Computed values

Pt9As6Te2 [Fm-3m, cubic] by r2SCAN+rVV10 -> total spin moment per formula unit 0.00 μB
Mg4HfRu6As6 [Im-3m] by DFT (r2SCAN) -> total spin moment per formula unit 0.00 μB
lithium tetrahydridogallate [I41/a, tetragonal] by DFT (r2SCAN) -> total spin moment per formula unit 0.00 μB
Y4CuGa [C2/c, monoclinic] by DFT (r2SCAN) -> total spin moment per formula unit 1.30 μB
Sr3MgZr4(AsO4)8 [Cm, monoclinic] by DFT-PBEsol -> total spin moment per formula unit 0.00 μB
AgPdF4 [C2/c, monoclinic] by DFT (r2SCAN) -> total spin moment per formula unit 0.00 μB
wolframite-type iron(III) vanadate by r2SCAN+U -> total spin moment per formula unit 0.00 μB
scandium oxide fluoride [R-3m, rhombohedral] by r2SCAN+D4 -> total spin moment per formula unit 0.00 μB
RbLiMnO3 [Cmcm, orthorhombic] by DFT (r2SCAN) -> total spin moment per formula unit 0.00 μB
Y7In [Fm-3m] by DFT (r2SCAN) -> total spin moment per formula unit 0.00 μB
Cu2MnAl Heusler alloy [Fm-3m] by revPBE+D3 -> total spin moment per formula unit 3.43 μB
KCePd6Se8 [Pm-3, cubic] by DFT (r2SCAN) -> total spin moment per formula unit 0.00 μB